DFT results

Ni3PdSi4 in P21/m by r2SCAN → shear modulus of elasticity 81 GPa, E-modulus 211 GPa
PbRb2O2 in P-1, #2 by r2SCAN+rVV10 → shear modulus of elasticity 11.8 GPa, E-modulus 30.4 GPa, lateral contraction ratio ν 0.29, theoretical density 5.59 g/cc, K 23.4 GPa, universal anisotropy factor AU 0.69
SnNaS2 in R-3m, #166 by r2SCAN+rVV10 → shear modulus of elasticity 28 GPa, E-modulus 70 GPa
Sn3S4 in Pm-3m, #221 by r2SCAN+rVV10 → shear modulus of elasticity 26 GPa, E-modulus 70 GPa
NbTi2Hf3N6 in C2/m, #12 by r2SCAN → shear modulus of elasticity 158 GPa, E-modulus 399 GPa
ZnOsSc2 in Fm-3m, #225 by r2SCAN+rVV10 → shear modulus of elasticity 53 GPa, E-modulus 140 GPa
Zn2GeSe4 in I-42m by r2SCAN+rVV10 → shear modulus of elasticity 24 GPa, E-modulus 62 GPa
BaCaCdAs2 in Cmc21 by r2SCAN+rVV10 → shear modulus of elasticity 30.7 GPa, E-modulus 75.7 GPa, lateral contraction ratio ν 0.23, theoretical density 5.22 g/cc, K 46.1 GPa, universal anisotropy factor AU 0.33
Ga2Ca3Si3O12 in Ia-3d, #230 by r2SCAN+rVV10 → shear modulus of elasticity 95 GPa, E-modulus 240 GPa
AuY2As in Cmcm, #63 by r2SCAN → shear modulus of elasticity 29.9 GPa, E-modulus 80.2 GPa, lateral contraction ratio ν 0.34, theoretical density 7.60 g/cc, K 82.8 GPa, universal anisotropy factor AU 4.0
Zn2NiTa2O8 in C2/c by r2SCAN+U → shear modulus of elasticity 58.4 GPa, E-modulus 156 GPa, lateral contraction ratio ν 0.33, theoretical density 7.83 g/cc, K 153 GPa, universal anisotropy factor AU 0.63
Mg2Rh3P in R-3m by r2SCAN → shear modulus of elasticity 71.4 GPa, E-modulus 187 GPa, lateral contraction ratio ν 0.31, theoretical density 7.19 g/cc, K 163 GPa, universal anisotropy factor AU 0.33